crystal & space group & system & functional & remark & result \\
\hline
Rh$_{2}$Si on top of Ge(100) & - & - & DFT (r2SCAN) & - & interface energy per unit area 0.731 J m-2 \\
Li$_{4}$TaNb$_{3}$O$_{12}$(10$\bar{1}$0) slab & R3 & outermost layer 4 O, subsurface Li$_{4}$TaNb$_{3}$O$_{4}$, from the bulk band edges & hybrid DFT (HSE06) & - & surface electron affinity 4.07 eV \\
Sb2AsSe2 & C2/m & holes & r2SCAN+SOC & The undoped crystal's own electrons and holes change the coefficient by 10 μV/K or more up to 10¹⁹ per cm³ at 300 K, up to 10¹⁹ at 600 K and up to 10²⁰ at 900 K, and the second set's often at heavier doping and lower temperature too. Those values, of which some even have their sign reversed, hang on the gap, and on giving electrons and holes the same relaxation time. r2SCAN usually makes a gap too narrow. HSE06 gives these bands a gap of 0.29 eV & (PF/τ)_max (300 K) 6.1 ×10¹⁰ W/(m K² s); (PF/τ)_max (600 K) 17 ×10¹⁰ W/(m K² s); (PF/τ)_max (900 K) 30 ×10¹⁰ W/(m K² s) \\
Ba$_{2}$TiS$_{4}$ & Pnma & F dopant on a S site, crystallographic site 4c, frac. coords. [0.19, 0.25, 0.4] & hybrid DFT (HSE06) & further charges may be stable & ε(0/+) − E$_{v}$ 2.49 eV; donor ionization energy (0/+) 0.47 eV \\
CoAl$_{2}$Br$_{8}$ & C2/m & - & hybrid DFT (HSE06) & - & calculated min. direct gap 3.71 eV \\
LiZn$_{2}$ScSe$_{4}$ & I$\bar{4}$2m & pressurized to 0.5 GPa & DFT (r2SCAN) & - & ΔV/V -1.001 % \\
CaPbTi$_{2}$O$_{6}$ & P4mm & - & r2SCAN0 & - & calculated energy gap 4.30 eV \\
MgNi$_{2}$Si$_{2}$ & I4/mmm & - & DFT (r2SCAN) & - & Ni–Si nearest-neighbor distance 2.26 Å; Mg–Si nearest-neighbor distance 2.94 Å \\